First-principles data

CaNi2O4 [Cmcm]
functional: r²SCAN
remark: the magnetic order is undecided
total magnetic moment per formula unit: 2.00 μB

CsZnAlF₆ (cesium zinc aluminum fluoride) [Imma, #74]
functional: r2SCAN+rVV10
net moment per formula unit: 0.00 μB

D022 VNi₃ [I4/mmm, #139]
functional: RPBE
total spin moment: 0.00 μB/formula unit

olivine LiNiPO₄
functional: vdW-DF-cx
remark: in its own antiferromagnetic order
net magnetic moment: 0.00 μB per formula unit

NiFe [P-6m2]
functional: r²SCAN
net magnetic moment: 3.36 μB per formula unit

KRhF₆ (potassium rhodium fluoride) [R-3, #148]
functional: HSE06
remark: other calculations of this phase find no net moment
net magnetic moment: 2.0 μB/formula unit

NiNbO4 [I41md]
functional: r2SCAN+U
magnetic moment: 1.00 μB/formula unit

RbZnSb₂ (rubidium zinc antimonide) [I4/mmm, #139]
functional: r²SCAN
net magnetic moment: 0.00 μB/formula unit